According to r2SCAN + spin-orbit coupling, GaNi5 (Cmmm) has a spin-only magnetisation of 0.41 T.
At the r2SCAN+rVV10 level, fcc Cu (111) with a hexagonal Ti2GaC (0001) overlayer, lattice match 2 shows a work per unit area to separate the interface into two free surfaces of 4.28 J m⁻², a shortest distance across the interface of 2.49 Å and a Φ(Ti2GaC) − Φ(Cu) of -0.215 eV.
At the r²SCAN level, TaTi2Sr3O9 (P-3c1) (remark: the magnetic order is undecided) shows a total magnetic moment per atom of 0.00 Bohr magnetons per atom.
According to r²SCAN, ZrSc2 (Cmcm) has a closest Zr–Zr contact distance of 3.15 Å and a shortest Sc–Zr distance of 3.18 Å.
At the r2SCAN+U level, SrMgCrP2O8 (P-1) (at 600 K) shows a force from third-order IFCs as % of that from second-order IFCs at classical thermal displacements of 19, a percent of heat-carrying phonon scattering due to four-phonon processes of 30 and a wave-like tunneling share of κ_L in percent of 48.
At the r²SCAN level, Cd3Be2SeS4 (Cm) shows a formation enthalpy of -0.89 eV per atom.
According to r2SCAN+U, WSnMnO6 (P-31c) has a hole eff. mass (ab plane) of 2.7 m₀ and a hole effective mass along c of 5.6 m₀.
At the r²SCAN level, Ag3RuSc2 (P4/mmm) shows a σ_abs/V for a small spherical nanoparticle in water at λ = 400–700 nm of 21 μm²/μm³ and a σ_abs/V for a small spherical nanoparticle in water at λ = 700–1350 nm of 5.0 μm²/μm³.
At the r²SCAN level, A15 SnMo3 (Pm-3n) shows an electron-phonon resistivity at 300 K of 17.7 uOhm cm.
At the r²SCAN level, Nb3SrO8 (Amm2) shows a lowest plasma energy ħω_p over all polarisations of 0.58 eV, an ω_p,mid/ω_p,max (principal values) of 0.61, a solar absorptance α_s (flat surface) of 72 %, a T_vis (daylight, 10 nm thick film) of 96 %, a plasmonic figure of merit −ε′/ε″ at 633 nm of 0.00 and a reflectance (633 nm) of 6 %.
Experimentally, Rh2O3 (Pbca) has a band gap of 1.2 eV (III). At the HSE06 level, Rh2O3 (Pbca) shows a calculated bandgap of 2.40 eV.
According to r2SCAN+rVV10, CdCuKS2 (P2/c) has an effective mass of holes at 3° to the bc-plane normal of 0.88 m₀, a b-axis hole mass m_h,b of 1.4 m₀ and a m_h* (3° from c) of 3.0 m₀.
At the r²SCAN level, Y2RhB10 (Pbam) shows a lightness in the CIE L*a*b* color space of 69, a CIELAB a* (+ red, − green) of 0.00, a b* (CIELAB color) of 2 and a CIELAB chroma C* of 2.
At the HSE06 + spin-orbit coupling level, SnCu2BaS4 (P3121) shows a n_i(900 K) of 2.1e+15 per cm³.
At the optPBE-vdW level, Ti3Se (Cmcm) shows a volume of 16.6 Å³ per atom.
According to PBEsol, AlAsO4 (I-4) has a lowest ω_opt(Γ) (< 0 if imaginary) of 136.9 1/cm.
According to GFN1-xTB (tight binding), B5P3AsSb (R3m) (+1.8% shear strain between [1-100] and [0001]) has a total energy per atom referenced to zero strain of 1.346 meV atom⁻¹ and a shearing stress (τ) of 1.821 GPa.
At the r²SCAN level, InMn2Ag2S6 (C2/m) shows a shortest Mn–S distance of 2.41 Å, a shortest In–S distance of 2.60 Å and a shortest Ag–S distance of 2.70 Å.
At the r²SCAN level, Pt6PdIr (P4/mmm) shows a spectral reflectance R(λ) at 450 nm of 72 %, a spectral reflectance R(λ) at 550 nm of 76 %, a spectral reflectance R(λ) at 633 nm of 78 % and a spectral reflectance R(λ) at 650 nm of 78 %.
At the PBEsol+DMFT level, RhMgLiH6 (F-43m) shows a long-time d-shell moment in the paramagnet (maximum over sites) of 0.023 μB and a highest instantaneous on-site magnetic moment of the d electrons of 1.051 μB.
According to r²SCAN, ZnAuMg3 (Imma) has a width of the energy range where the principal components of Re ε differ in sign of 0.00 eV and an average interband dielectric loss factor ε″ over the 800–2500 nm band of 49.
At the r²SCAN level, YPtSi (P-6m2) shows an Y 4d contribution to N(E_F) in states per eV per Y atom of 0.87, a Pt 5d contribution to N(E_F) in states per eV per Pt atom of 0.31 and a Si 3p contribution to N(E_F) in states per eV per Si atom of 0.62.
According to r²SCAN, a carbon-for-boron substitution in CaB12Sn (Fm-3m) (1 in 48) has a ΔE_sub of 0.77 eV.
According to HISS+SOC, a (010) slab of RuLaSi2 (P21/m) (8.2 Å film) has a calculated bandgap of 0.00 eV.